Simulation summary

BLYP predicts that VGaO4 [I-4] has a cell volume V of 243.5 Å³ and a number of formula units Z of 2.

AM05 predicts that Ti2BaP2 [I4/mmm] has a cell volume V (10 atoms) of 213.3 Å³.

BEEF-vdW predicts that ordered Hg0.25Cd0.75O [Pmmm] has a cell volume V (8 atoms) of 114.5 Å³.

hybrid DFT (HSE06) predicts that YbCs2BrCl3 [Cmmm] has a cell volume V of 1029 Å³ and a number of formula units Z of 4.

r2SCAN+U+rVV10 predicts that MnRb2GeBr6 [Fm-3m] has a cell volume V (40 atoms) of 1260 Å³.

MACE-MPA-0 (machine-learned potential) gives calcite-type ScBO3 [R-3c] a cell volume V (hexagonal axes) of 309.4 Å³ and a number of formula units Z of 6.

DFT (r2SCAN) predicts that Au10LaCa [Pmmm] has a cell volume V of 250.2 Å³, a number of formula units Z of 1 and a volume per atom of 20.85 Å³.

rSCAN gives rock-salt ScP a cell volume V (8 atoms) of 150.0 Å³ and a volume per atom of 18.75 Å³.

DFT (r2SCAN) gives cubic CoSe2 a cell volume V (Z = 4) of 203.9 Å³ and a volume per atom of 16.99 Å³.

DFT (r2SCAN) predicts that ZnCuScMg [F-43m] has a cell volume V of 266.7 Å³ and a number of atoms in the cell of 16.

DFT (r2SCAN) predicts that CaAl2B6 [Pbam] has a cell volume V (36 atoms) of 343.8 Å³.

DFT-PBEsol gives MgBe3O4 [Pm] a cell volume V of 64.43 Å³ and a number of atoms in the cell of 8.

r2SCAN+rVV10 gives CsBeAs [C2/m] a cell volume V of 342.1 Å³ and a number of atoms in the cell of 12.

HISS predicts that TaNi5 [P-62m] has a cell volume V of 67.88 Å³, a number of formula units Z of 1 and a volume per atom of 11.31 Å³.

PET-OMat-S (machine-learned potential) predicts that RuNiSi2 [Pmn21] has a cell volume V of 103.8 Å³, a number of formula units Z of 2 and a volume per atom of 12.97 Å³.

AM05 predicts that CsCl-type AgLi [Pm-3m] has a cell volume V (2 atoms) of 30.21 Å³.

DFT-PBEsol predicts that NiAl6 [R-3] has a cell volume V (hexagonal axes) of 311.7 Å³, a number of atoms in the cell of 21 and a volume per atom of 14.84 Å³.

DFT-PBE predicts that Pb2Pd5V3 [R-3m] has a cell volume V (hexagonal axes, Z = 6) of 1029 Å³.

DFT-PBEsol gives diamond (C) a cell volume V of 44.78 Å³, a number of atoms in the cell of 8 and a volume per atom of 5.598 Å³.

MACE-MPA-0 (machine-learned potential) predicts that NbTaAu2S6 [Pmc21] (remark: doubtful: it relaxed to a cell whose proportions differ from the given one's by over 8%) has a cell volume V of 462.7 Å³ and a number of formula units Z of 2.

DFT-PBEsol predicts that Ru2CoHf2Si4 [Imm2] has a cell volume V of 277.5 Å³ and a number of formula units Z of 2.

DFT (r2SCAN) predicts that Cu2Ti2Y2O [I4/mmm] has a cell volume V of 239.5 Å³ and a number of atoms in the cell of 14.

PET-OMAD-S+D3(BJ) (machine-learned potential) gives ordered In0.2Ga0.8Sb [R3m] a cell volume V (hexagonal axes) of 858.9 Å³ and a number of atoms in the cell of 30.

MACE-MPA-0+D3(BJ) (machine-learned potential) predicts that CaOCl [C2/m] has a cell volume V (Z = 4) of 232.5 Å³.

DFT (r2SCAN) gives TaGe9 [Cmcm] a cell volume V of 3512 Å³, a number of atoms in the cell of 160 and a volume per atom of 21.95 Å³.

DFT (r2SCAN) predicts that LiPdSc2 [Immm] has a cell volume V (Z = 2) of 147.2 Å³ and a volume per atom of 18.40 Å³.

PET-OMat-S+D3(BJ) (machine-learned potential) predicts that NbTa2SbO10 [Pmm2] has a cell volume V of 177.7 Å³ and a number of formula units Z of 1.

r2SCAN+rVV10 gives CaAs2P [P-1] a cell volume V of 176.0 Å³ and a number of formula units Z of 2.

hybrid DFT (HSE06) predicts that Ag4Ba2SrCaBi4 [C2/m] has a cell volume V (24 atoms) of 744.9 Å³ and a volume per atom of 31.04 Å³.

DFT (r2SCAN) gives Ir2Sc6B [Immm] a cell volume V of 668.9 Å³ and a number of formula units Z of 4.

DFT (r2SCAN) gives GaTa2Sc2As [F222] a cell volume V (Z = 4) of 432.5 Å³.

DFT (r2SCAN) gives Ir4GdB4 [P42/n] a cell volume V of 230.0 Å³ and a number of formula units Z of 2.